Calculated properties

When CdMgSTe (space group R3m) is calculated with PET-MAD-S 1.6 (machine-learned potential), the unit cell volume (hexagonal axes) is 344.9 Å³ and the number of formula units Z is 3.